## Sr$_2$AgMoO$_6$ [P2$_1$/c]
r2SCAN meta-GGA results
average Ag Bader charge: 1.01 e
average Sr Bader charge: 1.64 e
average Mo Bader charge: 2.82 e
average O Bader charge: -1.19 e

## Sc$_4$FePt$_3$ [P4/mmm]
r2SCAN meta-GGA results
size of the spin moment per iron atom with spin-orbit interaction included: 2.39 Bohr magnetons
net spin moment with SOC: 1.31 μB per formula unit

## strontium germanate (SrGeO$_3$) [Pm$\bar{3}$m]
r2SCAN meta-GGA results
cohesive energy: 5.28 eV atom⁻¹

## Ti$_3$Te$_2$Se$_2$ [C2/m]
r2SCAN meta-GGA results
E$_{form}$: -1.1 eV atom⁻¹

## Y$_5$Mg$_3$ [P4/mmm]
r2SCAN meta-GGA results
antiferromagnetic transition temperature: 95 K
T$_{MFA}$: 248 K
Curie–Weiss temperature: 233 K
bandwidth of the spin-wave dispersion: 493 meV

## C$_{16}$H$_{14}$N$_2$O$_2$S [P$\bar{1}$]
r²SCAN+rVV10 results
E$_{form}$: -0.1 eV atom⁻¹

## TaIrB [Pnma], (210) slab
r2SCAN meta-GGA results
γ$_{surf}$: 2.5 J m⁻²

## LaZnAl [Ima2]
r2SCAN meta-GGA results
V$_{zz}$ at the La nucleus: 10.8 ×10²¹ V/m²
EFG asymmetry parameter η at the La site: 0.38
unsigned quadrupole coupling constant (QCC) of La: 53.6 MHz
highest-frequency La NQR line: 11.3 MHz
V$_{zz}$ at the Zn nucleus: 2.24 ×10²¹ V/m²
EFG asymmetry parameter η at the Zn site: 0.62

## UO3 [I41/amd]
r²SCAN shifted to the HSE06 gap+SOC results
ordinary refractive index at 589 nm: 2.12
n (E ∥ c, λ = 589 nm): 2.11

## Cs2TlPaS4 [P2/m]
r²SCAN+rVV10 shifted to the HSE06 gap results
refractive index n for 589 nm light polarised at 28° to the c axis: 2.29
refractive index for 589 nm light polarised parallel to the b-axis: 2.46
refractive index n at 11° from [100] (λ = 589 nm): 2.62

## Sc$_8$As$_3$SeS$_4$ [R$\bar{3}$m]
r2SCAN meta-GGA results
N(E$_F$): 0.44 per eV per atom

## Cs3TiF6 [Immm]
r²SCAN+U results
electron band mass: 8.80 mₑ

## Y$_8$Ge$_5$P [I$\bar{4}$]
r2SCAN meta-GGA results
Y 4d PDOS at E$_F$ (states/eV/Y atom): 1.19
Ge 4s PDOS at E$_F$ (states/eV/Ge atom): 0.009
Ge 4p PDOS at E$_F$ (states/eV/Ge atom): 0.088
P 3p PDOS at E$_F$ (states/eV/P atom): 0.060

## CaAg$_3$Au$_2$ [C2/m]
r2SCAN meta-GGA results
average Ca Bader charge: 1.45 e
average Ag Bader charge: 0.00 e
average Au Bader charge: -0.72 e

## B3N2P [Fmm2]
vdW-DF results
remark: doubtful
hole effective mass (harmonic mean over directions): 0.477 mₑ

## BaSn$_2$S$_3$ [P2$_1$/m], conduction-band electrons
r²SCAN+SOC results
Seebeck coefficient (1e+18 cm⁻³ doping, 900 K): -624 μV/K
Seebeck coefficient (1e+19 cm⁻³ doping, 900 K): -426 μV/K
Seebeck coefficient (1e+20 cm⁻³ doping, 900 K): -230 μV/K
Seebeck coefficient (1e+21 cm⁻³ doping, 900 K): -72 μV/K

## Ge$_{13}$Si [R3]
BEEF-vdW results
calculated energy of the lowest unoccupied state relative to the highest occupied state: 0.000 eV

## SnGe$_2$O$_4$ [P4$_2$/mbc]
HSE06 hybrid DFT results
ion-clamped dielectric constant: 4.36
refractive index (RI): 2.09
double refraction: 0.068
reflectivity below the band gap: 0.124
electronic polarizability: 13.3 Å³ per formula unit

## Sr$_5$Bi$_2$Sb$_2$ [Cmce]
r²SCAN+rVV10 results
G: 18.4 GPa
Young's modulus: 46.9 GPa
negative ratio of transverse to axial strain: 0.27
ρ: 5.61 g/cm³
bulk modulus (K): 34.4 GPa
universal anisotropy factor A$_U$: 0.78

## Ac$_2$MgRhO$_6$ [P2$_1$/c]
r2SCAN meta-GGA results
V$_{zz}$ at the Ac nucleus: -11.4 ×10²¹ V/m²
EFG asymmetry parameter η at the Ac site: 0.56

## BeCdSi$_2$P$_4$ [I$\bar{4}$]
a search for surface states (r²SCAN+rVV10) results
remark: may differ on a face or cut of like energy
calculated extent of unoccupied surface states into the band gap: 0.00 eV
calculated energy by which filled surface states extend into the bandgap: 0.31 eV
calculated combined extension of occupied and unoccupied surface states into the gap: 0.31 eV

## CaNb$_3$O$_6$ [Immm]
r2SCAN meta-GGA results
Ca phonon band center: 214 1/cm
Nb phonon band center: 230 1/cm
O phonon band center: 433 1/cm

## calcium orthogermanate (Ca$_2$GeO$_4$) [Fddd], T/K = 600
r2SCAN meta-GGA results
frequency at which the normalised accumulated lattice thermal conductivity reaches 50%: 74 1/cm
frequency at which the normalised accumulated lattice thermal conductivity reaches 90%: 212 1/cm

## stannite CZGS, point defect $\mathrm{Mg_{Cu}}$, at the defect's most favorable μ limit
r²SCAN with HSE06 band edges results
remark: further charges may be stable
formation energy in the +1 charge state with the Fermi level at the valence band maximum: 0.06 eV